compound	symmetry	functional	volume [Å³/atom]
LiMnS2	Pnnm	r2SCAN	16
monoclinic InAlTe3	C2/m, No. 12	BEEF-vdW	37